DFT results

| crystal | space group | functional | energy above hull [meV/atom] | cohesive energy [eV/atom] | states at Fermi level [per eV per atom] | unenhanced Sommerfeld coefficient [mJ/(mol K²)] | density [g/cm³] |
|---|---|---|---|---|---|---|---|
| Ag6RhBr12 | R-3 | r2SCAN+rVV10 | 32 | 2.62 | 0.44 | 19.9 | 5.71 |